DFT results

compound & space group & functional & result & lab value \\
\hline
tetragonal Ga3Pt4La2P & #115 & r2SCAN & shear modulus 18.2 GPa; elastic modulus 52.1 GPa; Poisson's coefficient ν 0.43; mass density 11.3 g/cc; bulk modulus (K) 131 GPa; universal anisotropy factor AU 26 & - \\
orthorhombic HfScTlSe4 & #62 & r2SCAN & shear modulus 29 GPa; elastic modulus 73 GPa & - \\
Be3Mn4Ge3O12S & P-43n & r2SCAN+U & shear modulus 40.2 GPa; elastic modulus 108 GPa; Poisson's coefficient ν 0.34; mass density 3.78 g/cc; bulk modulus (K) 111 GPa; universal anisotropy factor AU 0.25 & - \\
orthorhombic Er2SiO4S & #64 & r2SCAN & shear modulus 70.6 GPa; elastic modulus 180 GPa; Poisson's coefficient ν 0.27; mass density 6.87 g/cc; bulk modulus (K) 131 GPa; universal anisotropy factor AU 0.26 & Er2SiO4S (orthorhombic): density = 6.742 g/cm³ (single crystal, from X-ray lattice parameters) \\
cubic GaIrNb6 & #200 & r2SCAN & shear modulus 92.7 GPa; elastic modulus 241 GPa; Poisson's coefficient ν 0.30; mass density 9.95 g/cc; bulk modulus (K) 203 GPa; universal anisotropy factor AU 0.31 & - \\
monoclinic Cs3Sb2N3O9F6 & #15 & r2SCAN & shear modulus 6.4 GPa; elastic modulus 17.0 GPa; Poisson's coefficient ν 0.32; mass density 3.76 g/cc; bulk modulus (K) 15.2 GPa; universal anisotropy factor AU 0.69 & - \\
tetragonal Cu2CeO4 & #88 & r2SCAN+U & shear modulus 60 GPa; elastic modulus 161 GPa & - \\
monoclinic Ga2Ag3Ca2 & #12 & r2SCAN & shear modulus 24.5 GPa; elastic modulus 64.5 GPa; Poisson's coefficient ν 0.32; mass density 6.03 g/cc; bulk modulus (K) 57.3 GPa; universal anisotropy factor AU 1.4 & - \\
hexagonal AlAg2Sc & #194 & r2SCAN & shear modulus 46.5 GPa; elastic modulus 121 GPa; Poisson's coefficient ν 0.30; mass density 6.43 g/cc; bulk modulus (K) 99.6 GPa; universal anisotropy factor AU 0.16 & - \\
wolframite-type gallium tantalate & - & r2SCAN+U & shear modulus 95 GPa; elastic modulus 250 GPa & - \\
trigonal LaCa2S3 & #164 & r2SCAN & shear modulus 42.8 GPa; elastic modulus 106 GPa; Poisson's coefficient ν 0.24; mass density 3.65 g/cc; bulk modulus (K) 67.6 GPa; universal anisotropy factor AU 0.67 & - \\
Ti5As2S & Pbam & r2SCAN & shear modulus 69.8 GPa; elastic modulus 181 GPa; Poisson's coefficient ν 0.29; mass density 5.61 g/cc; bulk modulus (K) 145 GPa; universal anisotropy factor AU 0.91 & - \\
orthorhombic Ni4Sc3Ge4 & #71 & r2SCAN & shear modulus 86 GPa; elastic modulus 213 GPa & - \\
AuAlTe2 & Ibam & r2SCAN+rVV10 & shear modulus 15 GPa; elastic modulus 37 GPa & - \\
orthorhombic NbSr5N5 & #57 & r2SCAN & shear modulus 36.9 GPa; elastic modulus 95.6 GPa; Poisson's coefficient ν 0.30; mass density 4.74 g/cc; bulk modulus (K) 78.4 GPa; universal anisotropy factor AU 0.40 & - \\
orthorhombic ZnY3S2 & #71 & r2SCAN & shear modulus 48.1 GPa; elastic modulus 120 GPa; Poisson's coefficient ν 0.25; mass density 4.90 g/cc; bulk modulus (K) 79.8 GPa; universal anisotropy factor AU 1.0 & - \\